First-principles data

Cs3Ac(AsO4)2 (space group P-3m1) by r²SCAN → theoretical electronic band gap 4.62 eV
baddeleyite (ZrO₂), Mg-Ta pair (MgZr–TaZr) by PBE0 (remark: the host may rearrange around Mg_Zr–Ta_Zr(+1)) → (+/−) CTL above the VBM 1.55 eV